Calculated properties

Task: estimate the PET-MAD-S 1.6 (machine-learned potential) result for Ba2SrSeO6 (space group No. 225).
Answer: cell volume V 586.7 Å³, number of atoms in the cell 40 and volume per atom 14.67 Å³

Q: What does HSE06 give for Sr2CdAs2 (space group No. 36)?
A: The conventional cell volume (Z = 4) is 580.0 Å³.

Q: What does HSEsol give for PtI2 (space group No. 64)?
A: The volume of the conventional unit cell is 2922 Å³, the number of formula units Z is 28 and the volume per atom is 34.78 Å³.

Task: estimate the HSE06 result for RhAl3S6 (space group No. 148).
Answer: cell volume V (hexagonal axes, Z = 3) 521.8 Å³ and volume per atom 17.39 Å³

Task: estimate the MACE-MPA-0 (machine-learned potential) result for LiIr2AuO6 (space group No. 146).
Answer: volume of the conventional unit cell (hexagonal axes, 30 atoms) 331.5 Å³

Q: What does r2SCAN give for MnCoGe (space group P3m1)?
A: The unit cell volume (Z = 2) is 76.92 Å³ and the volume per atom is 12.82 Å³.

Task: estimate the r²SCAN+rVV10 result for Ag2Nb3S5F (space group P63cm).
Answer: volume of the conventional unit cell (22 atoms) 433.4 Å³

Q: What does MACE-MPA-0 (machine-learned potential) give for Ca3ZnO4 (space group No. 44)?
A: The unit cell volume is 250.9 Å³ and the number of formula units Z is 2.

Q: What does PBEsol give for Ta6Sn2As (space group No. 189)?
A: The volume of the conventional unit cell is 162.1 Å³ and the number of formula units Z is 1.

Task: estimate the PBEsol result for SnZn2CdO4 (space group Pm).
Answer: unit cell volume (8 atoms) 109.8 Å³

Task: estimate the r²SCAN+rVV10 result for LaPdCuSn2 (space group No. 129).
Answer: volume of the unit cell 218.5 Å³, number of formula units Z 2 and volume per atom 21.85 Å³

Task: estimate the r2SCAN result for Ga4InAs2Sb3 (space group Imm2).
Answer: unit cell volume 549.9 Å³ and number of atoms in the cell 20